Simulation summary

Calculations on InScI6 [#146] with DFT-r2SCAN yield an elastic shear modulus of 5 GPa and a Young's modulus of elasticity of 13 GPa.
Calculations on W2Sc2C3 [#12] with DFT-r2SCAN yield an elastic shear modulus of 128 GPa, a Young's modulus of elasticity of 309 GPa, a Poisson's ratio of 0.21, a density of 9.05 g/cm3, a bulk modulus of 159 GPa and a universal anisotropy index (5G_V/G_R + K_V/K_R − 6) of 0.71.